Simulation summary

Calculations on NaBiTi2O6 (space group I4mm) with r2SCAN+rVV10 yield a ρ_calc of 5.75 g/cm^3 and an energy of cohesion of 5.75 eV per atom. In experiments on Na0.5Bi0.5TiO3 (alloy, rhombohedral perovskite, R3c), the density is 6.01 g/cm³ (ceramic, X-ray density, powder XRD Rietveld).
With r2SCAN, we obtain for KNiTl(CN)₂ (space group #123) a ρ_calc of 4.60 g/cm^3, an energy relative to competing phases of 22 meV/atom, an energy of cohesion of 4.82 eV per atom and a N(EF) of 0.10 per eV per atom.
Calculations on CaIrB₂ (space group #62) with PBEsol yield a ρ_calc of 8.66 g/cm^3 and a N(EF) of 0.72 per eV per atom.
Calculations on LiLu₂CuTe₄ (space group #2) with r2SCAN+rVV10 yield a ρ_calc of 7.01 g/cm^3 and an energy of cohesion of 4.28 eV per atom.